- monoclinic Y(SeO4)F (C2/m, No. 12): DFT-r2SCAN highest phonon frequency 1021 cm-1, highest longitudinal phonon frequency at gamma 1021 cm-1, mean phonon frequency 374 cm-1, Debye temperature of the mean phonon frequency 717 K, widest phonon gap 267 cm-1, zero point energy 69.5 meV/atom
- ZnGaON (Pca21): DFT-r2SCAN highest phonon frequency 718 cm-1, highest longitudinal phonon frequency at gamma 716 cm-1, mean phonon frequency 369 cm-1, Debye temperature of the mean phonon frequency 708 K, widest phonon gap 40 cm-1, zero point energy 68.6 meV/atom